{"compound": "La4SiAs2Se", "space_group": "P2/m", "system": "As and Si on each other's sites, charge: 0", "method": "r2SCAN+rVV10", "antisite pair formation energy (nearby sites) [eV]": -0.09}
{"compound": "Ba2ScAsO6", "space_group": "Fm-3m", "method": "r²SCAN", "G [GPa]": 107, "Young's modulus E [GPa]": 262, "Poisson's ratio ν": 0.23, "mass per unit volume [g/cm³]": 6.35, "hydrostatic bulk modulus [GPa]": 162, "Ranganathan–Ostoja-Starzewski anisotropy index": 0.14}
{"compound": "Cs-Zn-Pb compound Cs2ZnPb", "space_group": "P6_3/mmc", "system": "(0001) surface plane", "method": "r²SCAN", "γ_surf [J/m2]": 0.05}
{"compound": "Hg2CdZnTe4 (mercury cadmium zinc telluride)", "space_group": "I-42m", "method": "r2SCAN+rVV10", "computed band gap Eg [eV]": 0.41}